First-principles data

LaCoCuAl5 [Imm2] by DFT (r2SCAN) → cell volume V 275.5 Å³, number of formula units Z 2
Ti18Fe5Sn4 [Pm] by DFT-PBE → cell volume V (Z = 1) 452.5 Å³